1. CsLiSe (P4/nmm): GGA-PBEsol Cp (300 K) 72.90 J/(mol K), entropy at 298.15 K 120.30 J/(mol K), long-wavelength refractive index n∞ averaged over polarisation directions 2.145, birefringence (ne − no) -0.076
2. indium(III) arsenate (InAsO4) (I4_1/amd): GGA-PBEsol Cp (300 K) 112.92 J/(mol K), entropy at 298.15 K 123.24 J/(mol K), long-wavelength refractive index n∞ averaged over polarisation directions 2.036; vs observed: InAsO4 (phase not stated): heat capacity = 119.32 J/(mol K) (298 K)
3. Ti2CN4 (P-3m1): GGA-PBEsol Cp (300 K) 117.46 J/(mol K), entropy at 298.15 K 106.68 J/(mol K), long-wavelength refractive index n∞ averaged over polarisation directions 3.228
4. rhombohedral germanium monoselenide (GeSe): GGA-PBEsol Cp (300 K) 49.14 J/(mol K), entropy at 298.15 K 81.96 J/(mol K); vs observed: GeSe (Pnma): heat capacity = 49.9 J/(mol K) (298 K), standard entropy = 78.2 J/(mol K) (298 K)
5. Li2BaSrP2 (Imm2): GGA-PBEsol Cp (300 K) 137.40 J/(mol K), entropy at 298.15 K 186.84 J/(mol K)
6. Sr3SSe2 (P-3m1): GGA-PBEsol Cp (300 K) 147.00 J/(mol K), entropy at 298.15 K 231.18 J/(mol K), long-wavelength refractive index n∞ averaged over polarisation directions 2.289, birefringence (ne − no) -0.003
7. SrCaO2 (R-3m): GGA-PBEsol Cp (300 K) 89.08 J/(mol K), entropy at 298.15 K 95.24 J/(mol K), long-wavelength refractive index n∞ averaged over polarisation directions 1.973, birefringence (ne − no) 0.002
8. strontium nitride fluoride (Sr2NF) (R-3m): GGA-PBEsol Cp (300 K) 94.84 J/(mol K), entropy at 298.15 K 124.80 J/(mol K), long-wavelength refractive index n∞ averaged over polarisation directions 2.181
9. AlSiCN (P3m1): GGA-PBEsol Cp (300 K) 58.16 J/(mol K), entropy at 298.15 K 38.656 J/(mol K), long-wavelength refractive index n∞ averaged over polarisation directions 2.416, birefringence (ne − no) 0.005
10. CaMgTe2 (R-3m): GGA-PBEsol Cp (300 K) 98.56 J/(mol K), entropy at 298.15 K 160.24 J/(mol K), long-wavelength refractive index n∞ averaged over polarisation directions 2.770, birefringence (ne − no) 0.013
11. Ga4S4TeSe (Imm2): PET-OMAD-S (machine-learned potential) Cp (300 K) 229.3 J/(mol K), entropy at 298.15 K 337.0 J/(mol K)
12. L10 VPt: r²SCAN (remark: doubtful: the smearing may have much effect on the result) Cp (300 K) 48.48 J/(mol K), entropy at 298.15 K 64.18 J/(mol K)
13. BaSr3S4 (P4/mmm): GGA-PBEsol Cp (300 K) 193.52 J/(mol K), entropy at 298.15 K 285.76 J/(mol K), long-wavelength refractive index n∞ averaged over polarisation directions 2.215, birefringence (ne − no) -0.001
14. palladium (Pd): GGA-PBEsol (remark: doubtful: the average over energy may be far from the value at the Fermi level itself, and can even change the other way) Cp (300 K) 25.60 J/(mol K), entropy at 298.15 K 36.01 J/(mol K); vs observed: heat capacity = 25.5 J/(mol K) (300 K), standard entropy = 9.06 cal/(mol K) (fcc)
15. chalcopyrite CdSnAs2 (I-42d): r²SCAN Cp (300 K) 95.48 J/(mol K), entropy at 298.15 K 158.36 J/(mol K); vs observed: heat capacity = 97.6 J/(mol K), standard entropy = 173.3 J/(mol K)
16. NbRhSb (F-43m): GGA-PBEsol (remark: doubtful: the smearing may have much effect on the result) Cp (300 K) 75.15 J/(mol K), entropy at 298.15 K 115.11 J/(mol K)
17. KLiTe (P6_3/mmc): GGA-PBEsol Cp (300 K) 71.76 J/(mol K), entropy at 298.15 K 118.11 J/(mol K), long-wavelength refractive index n∞ averaged over polarisation directions 2.121, birefringence (ne − no) -0.009
18. alpha-tin (Sn): r²SCAN Cp (300 K) 24.20 J/(mol K), entropy at 298.15 K 42.95 J/(mol K); vs observed: heat capacity = 25.77 J/(mol K) (gray tin, 298 K), standard entropy = 10.55 cal/(mol K) (α (grey tin))
19. SrCa2Te3 (P-3m1): GGA-PBEsol Cp (300 K) 148.32 J/(mol K), entropy at 298.15 K 254.40 J/(mol K), long-wavelength refractive index n∞ averaged over polarisation directions 2.583, birefringence (ne − no) 0.004
20. Sc4SbAs3 (Pm-3m): GGA-PBEsol (remark: doubtful: differences from other cells or methods may come from unequal k-meshes, smearings or other settings) Cp (300 K) 189.52 J/(mol K), entropy at 298.15 K 249.84 J/(mol K)
21. Ca2OTe (P4/nmm): GGA-PBEsol Cp (300 K) 91.88 J/(mol K), entropy at 298.15 K 123.96 J/(mol K), long-wavelength refractive index n∞ averaged over polarisation directions 2.434